{"formula": "orthorhombic Cu2NiO4", "sg": "Fddd", "case": "Pd atom occupying a Ni lattice site (Pd_Ni), on 1 of 4 sublattice sites", "xc": "GGA-PBEsol", "substitution energy [eV]": 1.77}
{"formula": "monoclinic Dy4N2Te3", "sg": "P21/c", "xc": "r2SCAN+rVV10", "volume [Å³/atom]": 25.6}
{"formula": "monoclinic Sr2Ge4Te5S", "sg": "C2/m", "xc": "LDA", "hole mass (harmonic mean over directions) [m_e]": 0.138}
{"formula": "orthorhombic Tl12Pd11Co", "sg": "Fmmm", "case": "double counting: fixed, bands: r2scan, kelvin: 600", "xc": "r2SCAN+DMFT at 600 K with a fixed double counting", "magnetic ions' share of the states at the poorer edge of the gap by DMFT, taken as 0 if there is no gap or a wide band sets it [%]": 0.00}
{"formula": "trigonal Pd3P2Se6S2", "sg": "P-3m1", "xc": "r2SCAN+rVV10", "field gradient Vzz (P) [×10²¹ V/m²]": -4.80, "field gradient's asymmetry (P)": 0.00, "field gradient Vzz (Se) [×10²¹ V/m²]": 25.0, "field gradient's asymmetry (Se)": 0.20, "field gradient Vzz (S) [×10²¹ V/m²]": 14.8, "field gradient's asymmetry (S)": 0.00}
{"formula": "orthorhombic B3P2Sb", "sg": "Imm2", "case": "at 2 gigapascals", "xc": "GGA-PBEsol", "lowest optical phonon at the zone centre (negative if imaginary) [cm⁻¹]": 170.2, "mean lattice thermal conductivity at 300 K [W/(m K)]": 151.8, "mean lattice thermal conductivity at 300 K with a single isotope of each element [W/(m K)]": 168.9}
{"formula": "La4Ni3Ga", "sg": "Pmm2", "xc": "r²SCAN", "plasma frequency [eV]": 2.81, "rms Fermi velocity [×10⁵ m/s]": 3.04, "resistivity times mean free path [×10⁻¹⁶ Ω m²]": 20.8, "lowest plasma frequency [eV]": 2.10, "highest plasma frequency [eV]": 3.31, "resistivity times mean free path along best axis [×10⁻¹⁶ Ω m²]": 15.5}
{"formula": "rhombohedral In2Ag7Sr3", "sg": "R-3m", "xc": "r²SCAN", "colour CIELAB (L*)": 89, "colour CIELAB (a*)": 0.00, "colour CIELAB (b*)": 4, "colour CIELAB (C*)": 4}
{"formula": "trigonal KRbSeS", "sg": "P3m1", "xc": "r²SCAN", "hole mass (harmonic mean over directions) [m_e]": 2.052}
{"formula": "monoclinic Au6HfSc", "sg": "C2/m", "xc": "r²SCAN", "nearest neighbours (Au–Au) [Å]": 2.89, "nearest neighbours (Hf–Au) [Å]": 2.89, "nearest neighbours (Sc–Au) [Å]": 2.90}
{"formula": "CaRu2P2", "sg": "I4/mmm", "xc": "r²SCAN", "mean interband ε2 from 800 to 2500 nm": 14}
{"formula": "cubic Rh4Pd3LaO12", "sg": "Im-3", "xc": "r²SCAN", "shear modulus [GPa]": 89.1, "Young's modulus [GPa]": 238, "Poisson ratio": 0.33, "density [g/cm³]": 8.13, "hydrostatic bulk modulus [GPa]": 238, "universal anisotropy index": 0.01}